First-principles data

1. Sn₂Si₅ (C2/m, #12), Bi replacing Si (BiSi) (site 2 of 5), 1 out of 30: HSE06 hybrid DFT (remark: doubtful) total spin moment per cell 1 μ_B
2. Ti₂Pd₂InSb (Fdd2, #43), neutral Pd on the In site (PdIn), 24 atoms per supercell: r2SCAN meta-GGA (remark: doubtful: the moment doesn't fit the electron count, so bands are partly filled on this k-mesh) total spin moment per cell 0.670 μ_B, largest local magnetic moment (spin contribution) 0.233 μ_B